First-principles data

monoclinic In4Ga2TeSe5 (space group Cm), freestanding sheet, 2 layers by optB88-vdW => energy of cleavage 0.3 J/m^2
InGaSe2 (space group P3m1), sheet, 1 layer by MACE-MPA-0+D3(BJ) (machine-learned potential) => energy of cleavage 0.3 J/m^2
monoclinic ZrSnSe4 (space group P2/m), freestanding sheet, 1 layer by PBE+D3(BJ) => energy of cleavage 0.4 J/m^2
monoclinic WSSe (space group Cm), freestanding sheet, 2 layers by r2SCAN+D3(BJ) => energy of cleavage 0.5 J/m^2
NbMoS4 (space group Cm), sheet, 2 layers by optB88-vdW => energy of cleavage 0.6 J/m^2
rhombohedral CdI2 (space group R-3m), freestanding sheet, 3 layers by PBE+D3(BJ) => energy of cleavage 0.2 J/m^2
rhombohedral InSbSe3 (space group R3m), freestanding sheet, 2 layers by PBE+D3(BJ) => energy of cleavage 0.4 J/m^2
graphite (C) (space group P6_3/mmc), freestanding sheet, 4 layers by DFT (LDA) => energy of cleavage 0.1 J/m^2
LiBiCl4 (space group C2/m), sheet, 1 layer by PBE+D3(BJ) => energy of cleavage 0.2 J/m^2
orthorhombic GeS (space group Pnma), freestanding sheet, 1 layer by optB88-vdW => energy of cleavage 0.6 J/m^2
trigonal MoSTe (space group P-3m1), freestanding sheet, 2 layers by PET-MAD-S 1.6+D3(BJ) (machine-learned potential) => energy of cleavage 0.5 J/m^2
rhombohedral HfZrN2Cl2 (space group R3m), freestanding sheet, 1 layer by PBE+D3(BJ) => energy of cleavage 0.3 J/m^2
chloromagnesite (MgCl2), freestanding sheet, 1 layer by PBE+D3(BJ) => energy of cleavage 0.2 J/m^2
InGaSSe (space group P63mc), sheet, 1 layer by r2SCAN+D3(BJ) => energy of cleavage 0.3 J/m^2
orthorhombic BiSbS2I2 (space group Pmc2_1), freestanding sheet, 2 layers by PBEsol+D3(BJ) => energy of cleavage 1.1 J/m^2
monoclinic MoReS4 (space group Cm), freestanding sheet, 1 layer by PBE+D3(BJ) => energy of cleavage 0.6 J/m^2
1T-TiSe2 (space group P-3m1), freestanding sheet, 1 layer by PBE+D3(BJ) => energy of cleavage 0.6 J/m^2
monoclinic HfZrSe4 (space group C2/m), freestanding sheet, 1 layer by PBE+D3(BJ) => energy of cleavage 0.4 J/m^2
germanane (GeH) (space group P-3m1), freestanding sheet, 3 layers by DFT (LDA) => energy of cleavage 0.2 J/m^2
VSnSe4 (space group P2/m), sheet, 2 layers by PBE+D3(BJ) => energy of cleavage 0.5 J/m^2
monoclinic HfZrS2Se2 (space group C2/m), freestanding sheet, 1 layer by PBE+D3(BJ) => energy of cleavage 0.4 J/m^2
orthorhombic BN (space group Fmm2), freestanding sheet, 1 layer by rev-vdW-DF2 => energy of cleavage 0.3 J/m^2
hexagonal WS2 (space group P6_3/mmc), freestanding sheet, 1 layer by r2SCAN+rVV10 => energy of cleavage 0.4 J/m^2
monoclinic TiMo3Te8 (space group Pm), freestanding sheet, 2 layers by PBE+D3(BJ) => energy of cleavage 0.7 J/m^2